## La2O3, V_O-mediated F_O diffusion, hexagonal, +3 charge state
RPA+ on r²SCAN's orbitals results
remark: The guest and the vacancy have formal charges of one sign, so they may repel, and be kept together only by the definition; this method missed its lab check
migration barrier in the (0 0 1) plane: 0.72 eV

## orthorhombic Sc2S3 (Fddd), interstitial Sc diffusion, ion charge: 3, path: the easiest
HSE06 on a learned potential's paths results
diffusion energy barrier: 2.09 eV

## SiC, interstitial Br diffusion, 3C, -1 charge state
RPA+ on HSE06's orbitals results
remark: The final single points moved r2SCAN's barrier by -0.14 eV, so it depends on the k-points, or on which electronic state a run finds; The program warned of gap_may_close; this method missed its lab check
migration energy barrier for 3D percolation: 1.22 eV

## chalcopyrite AlAgSe2, Ag diffusion via vacancies, ion charge: 1, path: the easiest
r²SCAN on a learned potential's paths results
diffusion energy barrier: 0.37 eV

## cubic Pt (Fm-3m), V_Pt-mediated Ti_Pt diffusion, fcc
DFT-r2SCAN results
remark: The lowest form has the vacancy as far from the guest as the definition allows, so they may repel, and be kept together only by the definition
migration energy (Em) for three-dimensional transport: 1.63 eV
peak energy of the highest guest-atom jump: 1.63 eV
diffusional activation energy: 2.19 eV
vacancy formation energy: 0.58 eV
E_bind of the vacancy-impurity complex (attractive if > 0): 0.02 eV

## Ga2O3, interstitial In diffusion, β-phase, +3 charge state
RPA+ on r²SCAN's orbitals results
remark: In r2SCAN a form with the displaced host atom further from the guest, or the host further rearranged, lies up to 0.2 eV below the lowest compact form; this method missed its lab check
migration energy barrier in the [0 1 0] direction: 1.01 eV

## GaAs, Ge migration by the vacancy mechanism, zinc-blende, on Ga's site, paired with a vacancy of Ga, charge -2
DFT-r2SCAN results
remark: this method missed its lab check
migration energy barrier for 3D percolation: 2.24 eV

## Al2O3, V_Al-mediated Ga_Al diffusion, corundum, -3 charge state
RPA+ on r²SCAN's orbitals results
remark: this method missed its lab check
migration energy barrier for 3D percolation: 2.47 eV

## GaP, S migration by the interstitial mechanism, zinc-blende, charge 0
RPA+ on HSE06's orbitals results
migration energy barrier for 3D percolation: 0.96 eV

## BeO, interstitial F diffusion, wurtzite, -1 charge state
RPA+ on HSE06's orbitals results
remark: this method missed its lab check
migration barrier in the (0 0 1) plane: 0.60 eV

## tetragonal ZrSiO4 (I41/amd), interstitial As diffusion, zircon-type, -1 charge state
DFT-HSE06 results
energy barrier for migration along [0 0 1]: 0.61 eV

## C, As migration by the vacancy mechanism, diamond-cubic, on C's site, paired with a vacancy of C, charge -1
RPA+ on r²SCAN's orbitals results
remark: r2SCAN's barrier changed by -0.77 eV from the smaller supercell to the larger, so it may not be converged in the cell's size; r2SCAN's own value at that k-point differs by 0.66 eV from that with the cell's usual sampling, so the defect's levels disperse or its state differs; this method missed its lab check
migration energy barrier for 3D percolation: 8.60 eV

## rhombohedral YOF (R-3m), interstitial Zr diffusion, rhombohedral, +2 charge state, unpaired electrons: 2
DFT-HSE06 results
remark: In r2SCAN the search met a form with two or more host atoms on other elements' sites, 4.4 eV under the path's top; If the spin changes on the way, to 0 unpaired electrons, the barrier in r2SCAN could be as low as 4.44 eV; If the spin changes on the way, to 0 unpaired electrons, the barrier in HSE06 could be as low as 4.43 eV
migration barrier in the (0 0 1) plane: 4.62 eV

## cubic AlAs (F-43m), V_Al-mediated Zr_Al diffusion, zinc-blende, -2 charge state
DFT-HSE06 results
migration energy (Em) for three-dimensional transport: 1.97 eV
peak energy of the highest guest-atom jump: 0.40 eV

## ZrHfO4, interstitial Fe diffusion, ordered ferroelectric, neutral, unpaired electrons: 2
CCSD(T) embedded in RPA+ results
remark: The program warned of embedding_open_shell_cut; this method missed its lab check
migration energy barrier in the [1 0 0] direction: 1.69 eV

## anti-bixbyite Mg3N2, interstitial Mg diffusion, ion charge: 2, path: the easiest
HSE06 on a learned potential's paths results
diffusion energy barrier: 1.49 eV

## cubic CdTe (F-43m), interstitial Ni diffusion, zinc-blende, neutral
DFT-HSE06 results
remark: The lowest form's or the saddle's largest moves, in the smaller cell and then in HSE06, add up to over 0.8 Å, so HSE06's value is less sure
migration energy (Em) for three-dimensional transport: 0.28 eV

## tetragonal GeO2 (P42/mnm), V_Ge-mediated Sr_Ge diffusion, rutile, -6 charge state
DFT-HSE06 results
remark: The guest and the vacancy have formal charges of one sign, so they may repel, and be kept together only by the definition
energy barrier for migration along [1 1 0]: 2.50 eV
peak energy of the highest guest-atom jump: 2.13 eV

## AlLaO3, Al diffusion via vacancies, rhombohedral, -3 charge state
RPA+ on HSE06's orbitals results
remark: In 80 sites r2SCAN's value is 7.30 eV, so it may not be converged with the cell's size; r2SCAN's value in the smaller cell, where this and the later corrections are taken, differs from the larger cell's by 0.25 eV; not checked against measurements
1NN hop barrier (d = 3.79 Å): 8.11 eV

## monoclinic Hg2Ge2AsP3 (C2), interstitial Hg diffusion, ion charge: 2, path: the easiest
HSE06 on a learned potential's paths results
diffusion energy barrier: 0.57 eV

## La5Si5I3 (C2/m), I migration by the vacancy mechanism, path: the easiest
r²SCAN+rVV10 on a learned potential's paths results
diffusion energy barrier: 0.91 eV

## Si, H migration by the interstitial mechanism, diamond-cubic, charge -1
RPA+ on r²SCAN's orbitals results
migration energy barrier for 3D percolation: 0.47 eV

## Sc2O3 (Ia-3), La migration by the vacancy mechanism, bixbyite, on Sc's site, paired with a vacancy of Sc, charge -3
DFT-r2SCAN results
migration energy (Em) for three-dimensional transport: 2.78 eV

## monoclinic ZrO2 (P21/c), V_O-mediated Cl_O diffusion, monoclinic, +3 charge state
DFT-r2SCAN results
migration barrier in the (1 0 0) plane: 1.86 eV
peak energy of the highest guest-atom jump: 1.55 eV
three-dimensional diffusion barrier (upper limit): 2.21 eV

## MgO (Fm-3m), N migration by the interstitial mechanism, rock-salt, charge -1
DFT-r2SCAN results
migration energy (Em) for three-dimensional transport: 1.26 eV

## Al5Y3O12, interstitial Cu diffusion, garnet, +2 charge state, unpaired electrons: 1
RPA+ on HSE06's orbitals results
remark: this method missed its lab check
migration energy barrier in the [1 -1 -1] direction: 0.52 eV

## CaF2, B migration by the interstitial mechanism, fluorite-type, charge +3
DFT-HSE06 results
remark: 1 of the search's elastic bands or relaxations gave no result, which could hide a lower path; this method missed its lab check
migration energy barrier for 3D percolation: 0.85 eV